Calculated properties

In the lab, unstrained Sb2Se3 (orthorhombic, Pnma) shows a smallest direct gap of 1.17 eV (298 K). We ran EV93 on orthorhombic antimony triselenide (Pnma) (+2% uniaxial deformation along [001], cell otherwise fixed) and found that its calculated minimum direct band gap is 1.267 eV. We ran HSE06 hybrid DFT on manganese platinum oxide (MnPt3O8) (R-3m) and found that its calculated min. direct gap is 3.38 eV, its calculated band gap with SOC is 3.14 eV, its D_calc is 8.24 g/cm3 and its decomposition energy (negative if stable) is 54 meV atom⁻¹. We ran r2SCAN meta-GGA on Zr3Mn8In intermetallic (P3m1) and found that its indium electric field gradient (V_zz) is 4.10 ×10²¹ V/m², its indium electric field gradient (EFG) asymmetry parameter is 0.97, its magnitude of C_Q(In) is 76.6 MHz and its highest nuclear quadrupole resonance frequency of indium is 11.7 MHz. We ran r2SCAN meta-GGA on Na2TiF6 (sodium hexafluorotitanate) (P321) and found that its c-axis hole mass m_h,c is 34 m_e. When Ta4BeAl (P4/mcc) is calculated with r2SCAN meta-GGA, the enthalpy of formation is -0.24 eV per atom. When manganese cobalt silicide (Mn2Co3Si) (P63/mmc) (in the unit cell of Ti2Co3Si) is calculated with r2SCAN meta-GGA, the DOS within ~0.4 eV of E_F is 0.772 states/eV per atom, the near-E_F spin polarization is -50.38 %, the polycrystalline shear modulus in the Voigt-Reuss-Hill approximation is 72.64 GPa, the modulus of elasticity (Hill average) is 189.4 GPa, the C11 is 272.3 GPa and the C12 is 114.5 GPa. We ran HSE06 + spin-orbit coupling on conduction-band electrons in SrCaZnSbP (Cmc21) and found that its max. power factor/τ (T = 300 K) is 6.2 ×10¹⁰ W/(m K² s), its max. power factor/τ (T = 600 K) is 13 ×10¹⁰ W/(m K² s) and its max. power factor/τ (T = 900 K) is 19 ×10¹⁰ W/(m K² s). When zirconium boride (ZrB4) (P4/mbm) is calculated with r2SCAN meta-GGA, the D_calc is 4.77 g/cm3, the decomposition energy (negative if stable) is 224 meV atom⁻¹, the cohesion energy is 6.50 eV per atom and the density of states at the Fermi energy is 0.20 per eV per atom. When PtCu2Au intermetallic (P4/mmm) is calculated with r2SCAN meta-GGA, the Re(ε) at 633 nm is -8.6 and the imaginary permittivity ε″ at 633 nm is 18. When Co3PdSb4 (P63/mmc) (double counting: fixed, kelvin: 600) is calculated with PBEsol+DMFT at 600 K with a fixed double counting, paramagnetic, the DMFT spectral gap in the paramagnetic state is 0.0 eV, the m*/m_band (DMFT) is 1.30, the γ per formula unit (DMFT) is 13.9 mJ/(mol K²), the max. long-lived local moment m_z (DMFT, PM phase) is 0.20 μ_B and the maximum root-mean-square z component of the instantaneous local moment in DMFT is 1.38 μ_B. When Sc4CS2 (Cmmm) is calculated with r2SCAN meta-GGA, the wavelength of the reflectance dip is 540 nm and the reflectance at the dip is 27 %. We ran DFT (PBEsol) on the point defect Ag_Cu in uranium copper arsenide (UCuAs2) (P4/nmm) (1-in-8 replacement) and found that its DOS within ~0.4 eV of E_F is 1.534 states/eV per atom, its near-E_F spin polarization is 75.36 %, its net spin magnetic moment per cell is 17.5 μ_B and its maximum site-projected spin moment is 1.909 μ_B.